First-principles data

Rb2Y6ThHf3O18 (space group P2_1/m) / r²SCAN+rVV10 / density: 6.77 g/cm³ / cohesive energy: 7.18 eV/atom
MgSc2GeO6 (space group P-3m1), ε_biax = +1.6% in the (0001) plane / WC / calculated band gap: 0.00 eV
Sr3CuNb2O9 (space group C2/m) / DFT-r2SCAN (remark: has imaginary modes; without LO-TO splitting) / top optical phonon: 841 cm-1
SnBi2Te (space group P4/nmm) / r²SCAN+rVV10 / width of hyperbolic range: 0.44 eV / mean interband ε2 from 800 to 2500 nm: 62
EuAl3CmO7 (space group Cmm2) / DFT-r2SCAN / electrons per atom (filled shells, Eu 5d): 0.8 / band centre from the Fermi level (filled shells, Eu 5d): -6.56 eV / electrons per atom (filled shells, Eu 4f): 6.9 / electrons per atom (filled shells, Al 3p): 0.7 / band centre from the Fermi level (filled shells, Al 3p): -7.63 eV
AgScP2Se6 (space group P-31c) / r²SCAN+rVV10 / electron mass (in the ab plane): 2.1 m_e / electron mass (along c): 6.2 m_e
La2Pd4Al3Sn (space group P-4m2) / DFT-r2SCAN / bulk modulus: 104 GPa
Ba5In4Te4Se7 (space group Imm2) / r²SCAN+rVV10 shifted to the HSE06 gap / refractive index at 589 nm (along a): 3.02 / refractive index at 589 nm (along b): 2.88 / refractive index at 589 nm (along c): 2.73
Sn2MoO6 (space group P321) / r²SCAN+U / distance to the next valence band of its spin: 0.00 eV
CuInO2(11-20) with a Nb4AlC3(0001) overlayer / r²SCAN+rVV10 / shortest distance across: 2.05 Å / interface dipole: 0.753 eV
La6Bi3AsTe2 (space group C2/m) / r²SCAN+rVV10 / nearest neighbours (La–As): 3.10 Å / nearest neighbours (La–Bi): 3.22 Å / nearest neighbours (La–Te): 3.26 Å
C14H14B2CuN2O8S4 (space group P-1) / r²SCAN+rVV10 / energy above hull: 224 meV/atom / cohesive energy: 4.99 eV/atom / density: 1.90 g/cm³
VCoNiRh (space group Pmmm) / DFT-r2SCAN / reflectance (450 nm): 69 % / reflectance (550 nm): 70 % / reflectance (633 nm): 69 % / reflectance (650 nm): 69 %
Y3HfSb4 (space group P2/c), Mössbauer hyperfine parameters of 121Sb / r²SCAN+rVV10 / mean isomer shift against InSb: 1.59 mm/s
VAu5 (space group Cmmm), (010) facet, top layer 2 Au, then VAu / DFT-r2SCAN / moment within spheres of topmost atoms (V): 2.54 μB
NaBiNiTeO6 (space group R3) / DFT-HSE06 / volume: 12.1 Å³/atom
Ag3In (space group C2/m), substitutional Cd on the In site, on 1 of 8 sublattice sites / DFT-r2SCAN / lattice constant a: 5.905 Å / lattice constant b: 5.905 Å / lattice constant c: 8.888 Å / mean distance from the doped site to its 12 nearest neighbours: 2.950 Å / change in volume per atom: -0.217 %
amorphous SiO2/predominantly crystalline HfO2 with an oxide layer of 75% phosphorus and 25% lanthanum / r²SCAN with HSE06's opening (remark: a learned potential made the glass) / calculated slab gap: 4.875 eV
S (space group P3_221), uniaxial [0001] strain of +0.75% / HSE06+D3 / lowest optical phonon at the zone centre (negative if imaginary): 19.97 cm⁻¹
InP(110) with a ZrOS(110) overlayer / r²SCAN+rVV10 / work of separation: 1.34 J/m² / shortest distance across: 2.43 Å / interface dipole: -0.193 eV
scheelite-type PbWO4 (space group I41/a), +1% uniaxial strain along [001] / DFT-PBEsol / mean electron mass: 0.97 m_e
Cs3Pu2Br9 (space group P-3m1) / r²SCAN+rVV10 / sizes of spin moments (with spin-orbit coupling, Pu): 4.57 μB
Mg2CdY3PtCu2 (space group Amm2) / PET-OMat-S (machine-learned potential) / shear modulus (Hill average): 24.27 GPa / Young's modulus (Hill average): 64.87 GPa / highest zone-centre vibration of the computed cell: 269.7 cm⁻¹ / energy of mixing from Mg3Y3PtCu2 and Cd3Y3PtCu2 in the P-62m structure: -8.452 meV/atom / Poisson's ratio (Hill average): 0.337 / longitudinal speed of sound in a polycrystal: 3.916 km/s
NaLa2PtO6 (space group P21/c) / DFT-r2SCAN / electrons per atom (filled shells, O 2p): 4.8 / band centre from the Fermi level (filled shells, O 2p): -2.55 eV